Simulation summary

When the C14H16Ag2F6N6O8S2(20-1) surface [#12] (F termination above C, 2 F, 2 O, S, 2 H, OH, O, H, 2 H, CH2 and 3 C) is calculated with r2SCAN+rVV10, the surface energy γ is 0.2 J/m2.
We ran r²SCAN on the (110) surface of Al2SbAs [I-42d] and found that its surface energy γ is 0.7 J/m2.
When the W2PdBeO8(101) surface [#84] is calculated with r²SCAN, the surface energy γ is 0.5 J/m2.
When the Ni2Co3Fe(11-21) surface [#189] is calculated with r²SCAN, the surface energy γ is 2.4 J/m2.
When the Ca2SrTe3(010) surface [#71] (16.1 Å thin film) is calculated with SCAN+rVV10 (remark: doubtful: it includes the strain energy of another functional's geometry), the surface energy γ is 0.4 J/m2.
When the NiCa2Si3(110) surface [#20] (without spin polarization) is calculated with r²SCAN, the surface energy γ is 1.0 J/m2.
We ran r2SCAN+rVV10 on the Zn5CaSr3Na2Si5(0001) surface [#160] and found that its surface energy γ is 0.3 J/m2.
We ran r2SCAN+U on the CoLa2Ba2Te2O12(01-12) surface [#148] (LaO termination above O) and found that its surface energy γ is 1.3 J/m2.
We ran r2SCAN+rVV10 on the In4NiLa(010) surface [#63] (without spin polarization) and found that its surface energy γ is 1.1 J/m2.
When the (211) surface of In7Te [Fm-3m] is calculated with r2SCAN+rVV10, the surface energy γ is 0.4 J/m2.
We ran r²SCAN on the TaLi3O4(001) surface [#13] (TaLi3O4 termination above TaLi3O4) and found that its surface energy γ is 1.0 J/m2.
We ran r2SCAN+U on the Ni3Zn4Mg24SrO32(100) surface [#139] and found that its surface energy γ is 1.5 J/m2.
We ran r²SCAN on the (111) facet of famatinite (Cu3SbS4) and found that its surface energy γ is 0.3 J/m2.
When the (101) surface of Zr5Ga3 [I4/mcm] (9.5 Å film) is calculated with HSE (remark: doubtful: it includes the strain energy of another functional's geometry), the surface energy γ is 1.8 J/m2.
When the NiMnZr(111) surface [#38] is calculated with r²SCAN, the surface energy γ is 2.0 J/m2.
When the (103) surface of La5Bi4Se [Immm] is calculated with r²SCAN, the surface energy γ is 0.7 J/m2.
When the IrSb2(010) surface [#14] (13.1 Å thin film) is calculated with MACE-MPA-0+D3(BJ) (machine-learned potential), the surface energy γ is 1.5 J/m2.
We ran r²SCAN on the Zn2AuMg(310) surface [#216] and found that its surface energy γ is 0.8 J/m2.
We ran r²SCAN on the Nb6O13(110) surface [#12] and found that its surface energy γ is 0.9 J/m2.
When the W5Ta(100) surface [#12] (4.8 Å thin film) is calculated with GGA-PBEsol, the surface energy γ is 4.6 J/m2.
When the BaMo2P4O14(010) surface [#15] is calculated with r2SCAN+U, the surface energy γ is 0.8 J/m2.
When the Zn2SrCs2Se4(010) surface [#12] (8.4 Å thin film) is calculated with MS0 (remark: doubtful: it includes the strain energy of another functional's geometry), the surface energy γ is 0.4 J/m2.
We ran GGA-PBEsol on the (110) surface of Hf2RhZn [P4/mmm] (11.6 Å film) and found that its surface energy γ is 1.9 J/m2.
When the (011) surface of Li2ZnGeO4 [Pc] is calculated with r²SCAN (remark: may be polar), the surface energy γ is 1.0 J/m2.